DFT results

Ga2AlN3 in #44
functional: DFT-r2SCAN
maximum longitudinal piezoelectric stress coefficient: 0.48 C/m²
maximum longitudinal piezoelectric strain constant: 1.4 pC/N
maximum shear piezoelectric coefficient d: 2.4 pC/N
magnitude of d_h: 0.0 pC/N
largest longitudinal piezoelectric voltage constant: 16.9 mV m/N
highest thickness coupling coefficient k_t²: 0.6 %

ordered AgIn0.5Al0.5Se2 in #82
functional: r2SCAN+rVV10 and r2SCAN
maximum longitudinal piezoelectric stress coefficient: 0.31 C/m²
maximum longitudinal piezoelectric strain constant: 9.2 pC/N
maximum shear piezoelectric coefficient d: 20.4 pC/N
magnitude of d_h: 0.0 pC/N
largest longitudinal piezoelectric voltage constant: 103 mV m/N
highest thickness coupling coefficient k_t²: 1.4 %

Cd3ZnS4 in P-43m
functional: DFT-r2SCAN
maximum longitudinal piezoelectric stress coefficient: 0.31 C/m²
maximum longitudinal piezoelectric strain constant: 5.2 pC/N
maximum shear piezoelectric coefficient d: 8.9 pC/N
magnitude of d_h: 0.0 pC/N
largest longitudinal piezoelectric voltage constant: 62.5 mV m/N
highest thickness coupling coefficient k_t²: 1.1 %

Mg3MoO6 in #146
functional: DFT-r2SCAN
maximum longitudinal piezoelectric stress coefficient: 1.58 C/m²
maximum longitudinal piezoelectric strain constant: 10.2 pC/N
maximum shear piezoelectric coefficient d: 19.4 pC/N
magnitude of d_h: 5.3 pC/N
largest longitudinal piezoelectric voltage constant: 59.9 mV m/N
highest thickness coupling coefficient k_t²: 6.2 %

CdSiN2 in #122
functional: DFT-r2SCAN
maximum longitudinal piezoelectric stress coefficient: 0.65 C/m²
maximum longitudinal piezoelectric strain constant: 2.5 pC/N
maximum shear piezoelectric coefficient d: 4.6 pC/N
magnitude of d_h: 0.0 pC/N
largest longitudinal piezoelectric voltage constant: 25.3 mV m/N
highest thickness coupling coefficient k_t²: 1.2 %

YNbPt2Sn2 in Pmn21
functional: DFT-r2SCAN
maximum longitudinal piezoelectric stress coefficient: 0.19 C/m²
maximum longitudinal piezoelectric strain constant: 1.3 pC/N
maximum shear piezoelectric coefficient d: 2.5 pC/N
magnitude of d_h: 0.5 pC/N
largest longitudinal piezoelectric voltage constant: 6.4 mV m/N
highest thickness coupling coefficient k_t²: 0.1 %

YBiFe2O6 in #146
functional: r2SCAN+U and HSE06
maximum longitudinal piezoelectric stress coefficient: 2.79 C/m²
maximum longitudinal piezoelectric strain constant: 16.2 pC/N
maximum shear piezoelectric coefficient d: 20.7 pC/N
magnitude of d_h: 16.7 pC/N
largest longitudinal piezoelectric voltage constant: 62.5 mV m/N
highest thickness coupling coefficient k_t²: 17.7 %

Be(OH)2 in P212121
functional: DFT-r2SCAN
maximum longitudinal piezoelectric stress coefficient: 0.41 C/m²
maximum longitudinal piezoelectric strain constant: 4.6 pC/N
maximum shear piezoelectric coefficient d: 13.2 pC/N
magnitude of d_h: 0.0 pC/N
largest longitudinal piezoelectric voltage constant: 105 mV m/N
highest thickness coupling coefficient k_t²: 3.1 %

ordered ZnTe0.25Se0.75 in #160
functional: r2SCAN+rVV10 and r2SCAN
maximum longitudinal piezoelectric stress coefficient: 0.05 C/m²
maximum longitudinal piezoelectric strain constant: 0.3 pC/N
maximum shear piezoelectric coefficient d: 0.3 pC/N
magnitude of d_h: 0.5 pC/N
largest longitudinal piezoelectric voltage constant: 4.1 mV m/N
highest thickness coupling coefficient k_t²: 0.0 %

Y4Zr3O12 in #1
functional: DFT-r2SCAN
maximum longitudinal piezoelectric stress coefficient: 0.91 C/m²
maximum longitudinal piezoelectric strain constant: 5.5 pC/N
maximum shear piezoelectric coefficient d: 7.9 pC/N
magnitude of d_h: 3.0 pC/N
largest longitudinal piezoelectric voltage constant: 26.6 mV m/N
highest thickness coupling coefficient k_t²: 1.6 %

WOBr4 in #79
functional: r2SCAN+rVV10 and r2SCAN
maximum longitudinal piezoelectric stress coefficient: 2.06 C/m²
maximum longitudinal piezoelectric strain constant: 28.3 pC/N
maximum shear piezoelectric coefficient d: 26.8 pC/N
magnitude of d_h: 12.9 pC/N
largest longitudinal piezoelectric voltage constant: 217 mV m/N
highest thickness coupling coefficient k_t²: 43.0 %

ordered Ge0.5Si0.5S2 in #82
functional: DFT-r2SCAN
maximum longitudinal piezoelectric stress coefficient: 0.07 C/m²
maximum longitudinal piezoelectric strain constant: 2.1 pC/N
maximum shear piezoelectric coefficient d: 10.3 pC/N
magnitude of d_h: 0.0 pC/N
largest longitudinal piezoelectric voltage constant: 30.9 mV m/N
highest thickness coupling coefficient k_t²: 0.1 %

Lu2WO6 in P212121
functional: DFT-r2SCAN
maximum longitudinal piezoelectric stress coefficient: 0.31 C/m²
maximum longitudinal piezoelectric strain constant: 2.2 pC/N
maximum shear piezoelectric coefficient d: 10.2 pC/N
magnitude of d_h: 0.0 pC/N
largest longitudinal piezoelectric voltage constant: 13.8 mV m/N
highest thickness coupling coefficient k_t²: 0.2 %

NiMnTi2O6 in #146
functional: r2SCAN+U and HSE06
maximum longitudinal piezoelectric stress coefficient: 0.32 C/m²
maximum longitudinal piezoelectric strain constant: 1.9 pC/N
maximum shear piezoelectric coefficient d: 3.5 pC/N
magnitude of d_h: 0.5 pC/N
largest longitudinal piezoelectric voltage constant: 13.4 mV m/N
highest thickness coupling coefficient k_t²: 0.3 %